BN (space group F-43m), +1.5% uniaxial strain along [110]; PET-OMat-S (machine-learned potential); E(ε) − E(0): 3.094 meV/atom; uniaxial stress (tension positive): 11.55 GPa
indium yttrium aluminum nitride (InY2AlN4) (space group P-4m2), +0.5% uniaxial strain along [100]; PBE; E(ε) − E(0): 0.095 meV/atom; uniaxial stress (tension positive): 0.483 GPa
rock-salt lanthanum phosphide, +0.75% uniaxial strain along [001]; MACE-MPA-0 (machine-learned potential); E(ε) − E(0): 0.667 meV/atom; uniaxial stress (tension positive): 1.016 GPa
gallium arsenide (GaAs), -1.5% biaxial strain in the (001) plane; Tersoff (force field); E(ε) − E(0): 4.425 meV/atom; mean in-plane normal stress in the tension-positive convention: -2.139 GPa